DFT results

| formula | symmetry | system | theory | lattice thermal conductivity κ_l parallel to c at T = 300 K from Boltzmann transport calculations with the PBEsol functional [W m-1 K-1] |
|---|---|---|---|---|
| CaZn2As2 | P-3m1 | temperature: 300 | GGA-PBEsol | 3.19 |